Stillinger-Weber (force field) run on CdHg3S2Te2 in R3m finished: G_H = 18.26 GPa, E_Hill = 48.97 GPa, elastic stiffness coefficient c11 = 75.45 GPa, elastic stiffness coefficient c12 = 39.09 GPa, elastic stiffness coefficient c13 = 37.32 GPa, elastic stiffness coefficient c33 = 83.97 GPa
PET-MAD-S 1.6+D3(BJ) (machine-learned potential) run on triclinic Zn₄Se₃SF₄ in P1 finished: G_H = 11.40 GPa, E_Hill = 28.42 GPa, highest zone-center phonon frequency of the computed cell = 519.1 1/cm, energy relative to the composition-weighted average of ZnSeF and ZnSF in their C2 forms = 1.154 meV atom⁻¹, Poisson's ratio ν_H in the Hill approximation = 0.247, longitudinal acoustic velocity (polycrystalline average) = 2.827 km/s
MACE-MPA-0 (machine-learned potential) run on K2NaAs in F-43m finished: G_H = 7.52 GPa, E_Hill = 20.14 GPa, elastic stiffness coefficient c11 = 27.70 GPa, elastic stiffness coefficient c12 = 17.34 GPa, elastic stiffness coefficient c44 = 9.66 GPa, Poisson's ratio ν_H in the Hill approximation = 0.339
PET-MAD-S 1.6 (machine-learned potential) run on orthorhombic niobium tantalum molybdenum boride (NbTa₂MoB₄) in Amm2 finished: G_H = 183.2 GPa, E_Hill = 436.9 GPa, Poisson's ratio ν_H in the Hill approximation = 0.193, longitudinal acoustic velocity (polycrystalline average) = 6.560 km/s, aggregate shear-wave velocity V_S = 4.048 km/s, Debye temperature (elastic) = 597.3 K
GGA-PBEsol run on orthorhombic ordered Si₀.₅Ge₀.₅ in Pnnm, in the SiSn lattice finished: G_H = 37.13 GPa, E_Hill = 71.54 GPa, Poisson's ratio ν_H in the Hill approximation = -0.037, longitudinal acoustic velocity (polycrystalline average) = 4.789 km/s, aggregate shear-wave velocity V_S = 3.446 km/s, Debye temperature (elastic) = 371.0 K
PET-MAD-S 1.6 (machine-learned potential) run on trigonal calcium strontium arsenide (CaSr₂As₂) in P3̄m1 finished: G_H = 16.43 GPa, E_Hill = 42.71 GPa, elastic stiffness coefficient c11 = 66.58 GPa, elastic stiffness coefficient c12 = 34.40 GPa, elastic stiffness coefficient c13 = 29.08 GPa, elastic stiffness coefficient c33 = 32.51 GPa
HSE run on rock salt HgS (remark: doubtful) finished: G_H = 17.45 GPa, E_Hill = 48.74 GPa, Poisson's ratio ν_H in the Hill approximation = 0.397, longitudinal acoustic velocity (polycrystalline average) = 3.324 km/s, aggregate shear-wave velocity V_S = 1.373 km/s, Debye temperature (elastic) = 168.0 K [expt.: HgS (cinnabar, P3121): longitudinal speed of sound 2.4 km/s, transverse speed of sound 1.27 km/s; HgS (phase not stated): Debye temperature 152 K (calorimetric, extrapolated to 0 K)]
SevenNet-0 (machine-learned potential) run on orthorhombic barium gold oxide (BaAuO₂) in Cmmm finished: G_H = 22.30 GPa, E_Hill = 60.41 GPa, Poisson's ratio ν_H in the Hill approximation = 0.354, longitudinal acoustic velocity (polycrystalline average) = 3.483 km/s, aggregate shear-wave velocity V_S = 1.655 km/s, Debye temperature (elastic) = 208.9 K
PET-MAD-S 1.6 (machine-learned potential) run on Sr2PdGa3 in P-6m2 finished: G_H = 28.97 GPa, E_Hill = 73.31 GPa, elastic stiffness coefficient c11 = 109.6 GPa, elastic stiffness coefficient c12 = 42.04 GPa, elastic stiffness coefficient c13 = 29.24 GPa, elastic stiffness coefficient c33 = 66.65 GPa